| formula | symmetry | method | result |
|---|---|---|---|
| triclinic ruthenium tetraphosphide | - | r²SCAN | average Ru Bader charge 0.18 e; average P Bader charge -0.04 e |
| SrPd3Ga5 | Cmcm | r²SCAN | average Sr Bader charge 1.46 e; average Pd Bader charge -0.95 e; average Ga Bader charge 0.28 e |
| tetragonal Pd2PtTa | I4/mmm, no. 139 | r²SCAN | average Ta Bader charge 1.68 e; average Pd Bader charge -0.40 e; average Pt Bader charge -0.89 e |
| rhombohedral MgScZn17 | R3m, no. 160 | r²SCAN | average Sc Bader charge 1.52 e; average Mg Bader charge 1.59 e; average Zn Bader charge -0.18 e |
| orthorhombic Al3Cu2Sr | Cmcm, no. 63 | r²SCAN | average Sr Bader charge 1.28 e; average Cu Bader charge -1.52 e; average Al Bader charge 0.58 e |
| trigonal PS2Sc3 | P-3m1, no. 164 | r²SCAN | average Sc Bader charge 1.66 e; average P Bader charge -1.86 e; average S Bader charge -1.57 e |
| JDF-L1 (Na2TiSi4O11·2H2O) | - | r²SCAN | average Na Bader charge 0.90 e; average Ti Bader charge 2.33 e; average H Bader charge 0.62 e; average Si Bader charge 3.36 e; average O Bader charge -1.54 e |
| Sb2(SO4)3 | P21/c | r²SCAN | average Sb Bader charge 2.20 e; average S Bader charge 4.07 e; average O Bader charge -1.38 e |
| orthorhombic BiCaEu2Na3Sb2 | Amm2, no. 38 | r²SCAN+rVV10 | average Na Bader charge 0.77 e; average Ca Bader charge 1.40 e; average Eu Bader charge 1.25 e; average Bi Bader charge -2.08 e; average Sb Bader charge -2.06 e |
| rhombohedral AgNi2Si4 | R-3m, no. 166 | r²SCAN | average Ni Bader charge -0.98 e; average Ag Bader charge -0.06 e; average Si Bader charge 0.51 e |
| monoclinic In2Sn4Sr3 | C2/m, no. 12 | r²SCAN | average Sr Bader charge 1.37 e; average In Bader charge -0.13 e; average Sn Bader charge -0.96 e |
| tetragonal CuPt2Ti2 | P4/mbm, no. 127 | r²SCAN | average Ti Bader charge 1.57 e; average Pt Bader charge -1.55 e; average Cu Bader charge -0.04 e |